First-principles data

## Co2Rh9Zn (P4/mmm, no. 123)
r2SCAN meta-GGA results
net magnetic moment: 8.01 μB per formula unit

## CrMo2O8 (P-3m1)
N12-SX results
remark: another spin order may be lower
net magnetic moment: 2.00 μB per formula unit

## CuIO6Sr (P312, no. 149)
PBEsol+SOC results
remark: other calculations of this phase find no net moment
net magnetic moment: 2.00 μB per formula unit

## AlCl6Ni (C2/m, no. 12)
PBEsol+SOC results
remark: another spin order may be lower
net magnetic moment: 1.00 μB per formula unit

## B8CoFe5Ni2 (Pm, no. 6)
rSCAN results
remark: another spin order may be lower
net magnetic moment: 9.58 μB per formula unit

## stibioclaudetite (AsO3Sb) (P2_1/c, no. 14)
r2SCAN+rVV10 results
net magnetic moment: 0.00 μB per formula unit

## MoPtCo (P21/m)
HSE06 hybrid DFT results
remark: another spin order may be lower
net magnetic moment: 1.61 μB per formula unit

## Mg2RhTaO6 (R3)
r2SCAN meta-GGA results
net magnetic moment: 0.00 μB per formula unit

## 1T-SiTe2 (P-3m1)
optB86b-vdW results
net magnetic moment: 0.00 μB per formula unit

## CuLiS4SiZn (I-4, no. 82)
HSE06 hybrid DFT results
net magnetic moment: 0.00 μB per formula unit

## ZnFeAuSe3 (P222)
r2SCAN+rVV10 results
net magnetic moment: 0.00 μB per formula unit

## B2Co3Sm (P6/mmm, no. 191)
MVS results
remark: doubtful; other calculations of this phase find no net moment
net magnetic moment: 4.26 μB per formula unit

## CeN2Sr (P4/mmm, no. 123)
r2SCAN meta-GGA results
net magnetic moment: 0.00 μB per formula unit

## Re23Si3Ti3 (Cm, no. 8)
r2SCAN meta-GGA results
net magnetic moment: 0.00 μB per formula unit

## Co2Lu3Zn (P4/mmm, no. 123)
BEEF-vdW results
remark: another spin order may be lower
net magnetic moment: 0.67 μB per formula unit

## LiPd4Zn8 (I4/mmm)
r2SCAN meta-GGA results
net magnetic moment: 0.00 μB per formula unit